{"formula": "La2I5", "sg": "P2_1/m", "xc": "r2SCAN+rVV10", "remark": "without LO-TO splitting", "highest zone-center phonon frequency [cm⁻¹]": 151}
{"formula": "Sr3Fe2O5", "sg": "Immm", "case": "4 GPa", "xc": "DFT (PBEsol)", "remark": "doubtful; without LO-TO splitting", "highest zone-center phonon frequency [cm⁻¹]": 613}
{"formula": "TiRhAg2", "sg": "I4/mmm", "xc": "PET-OMat-S (machine-learned potential)", "remark": "without LO-TO splitting", "highest zone-center phonon frequency [cm⁻¹]": 220}
{"formula": "CdZnSe2", "sg": "P3m1", "case": "(0001) in-plane biaxial strain of -3.6%, no out-of-plane cell relaxation", "xc": "PET-OMat-S+D3(BJ) (machine-learned potential)", "remark": "without LO-TO splitting", "highest zone-center phonon frequency [cm⁻¹]": 235}
{"formula": "ScMo5", "sg": "Cmmm", "xc": "PET-OMAD-S (machine-learned potential)", "remark": "without LO-TO splitting", "highest zone-center phonon frequency [cm⁻¹]": 284}
{"formula": "InAl2GaBAs5", "sg": "Cm", "case": "(001) in-plane biaxial strain of +2%", "xc": "MACE-MPA-0 (machine-learned potential)", "remark": "without LO-TO splitting", "highest zone-center phonon frequency [cm⁻¹]": 430}
{"formula": "ScIn2Al", "sg": "P4/mmm", "xc": "DFT (r2SCAN)", "remark": "without LO-TO splitting", "highest zone-center phonon frequency [cm⁻¹]": 245}
{"formula": "Be2Zn3Se4Te", "sg": "R3m", "case": "(11-20) in-plane biaxial strain of -3%", "xc": "SevenNet-0+D3(BJ) (machine-learned potential)", "remark": "without LO-TO splitting", "highest zone-center phonon frequency [cm⁻¹]": 539}
{"formula": "Co6ZnGaSn4", "sg": "P6/mmm", "case": "lattice parameters set to Co6ZnGaGe4 values", "xc": "PET-OMat-S (machine-learned potential)", "remark": "without LO-TO splitting", "highest zone-center phonon frequency [cm⁻¹]": 427}
{"formula": "ZnBe2Se3", "sg": "Cc", "xc": "DFT (r2SCAN)", "remark": "without LO-TO splitting", "highest zone-center phonon frequency [cm⁻¹]": 523}
{"formula": "Au5GaP", "sg": "P4/mmm", "xc": "hybrid DFT (HSE06)", "remark": "without LO-TO splitting", "highest zone-center phonon frequency [cm⁻¹]": 163}
{"formula": "In4AlSb5", "sg": "Cm", "xc": "PET-OMat-S (machine-learned potential)", "remark": "without LO-TO splitting", "highest zone-center phonon frequency [cm⁻¹]": 281}
{"formula": "V8Pd", "sg": "I4/mmm", "case": "3 GPa", "xc": "PET-OMAD-S (machine-learned potential)", "remark": "without LO-TO splitting", "highest zone-center phonon frequency [cm⁻¹]": 306}
{"formula": "Rh2CoCuAl4", "sg": "R-3m", "xc": "PET-OMat-S (machine-learned potential)", "remark": "without LO-TO splitting", "highest zone-center phonon frequency [cm⁻¹]": 323}
{"formula": "Sc2S3", "sg": "R-3", "case": "at 1 GPa", "xc": "DFT (r2SCAN)", "remark": "without LO-TO splitting", "highest zone-center phonon frequency [cm⁻¹]": 359}
{"formula": "CsNa3Li12Ge4O16", "sg": "I4/m", "xc": "DFT (r2SCAN)", "remark": "without LO-TO splitting", "highest zone-center phonon frequency [cm⁻¹]": 784}